First-principles data

TaMoN (001) (P4/nmm)/ZnTe (100) (F4̄3m) junction by r2SCAN+rVV10 (remark: this method failed a lab check: work of separation) => work of separation 0.957 J/m²